r2SCAN predicts that a (100)-oriented surface of YBi(AsO₄)₂ in I4̄m2, #119 (top layer 2 O, then YBiAs₂O₄) has a surface relaxation Δz of the outer O atoms (relative to the slab center, outward positive) of -0.03 Å.